First-principles data

OFR2 run on hexagonal TaZr5C2N4 (P-6m2) finished: cell volume = 143.9 Å³, number of atoms in the cell = 12, volume per atom = 11.99 Å³
PBEsol run on orthorhombic Ga4Ca2Na (Immm) finished: cell volume (14 atoms) = 321.4 Å³
SevenNet-l3i5 (machine-learned potential) run on monoclinic Nb2PbO6 (C2/m) finished: cell volume = 278.3 Å³, number of atoms in the cell = 18
revPBE run on SiO2 (I41/amd) finished: cell volume = 107.7 Å³, number of atoms in the cell = 12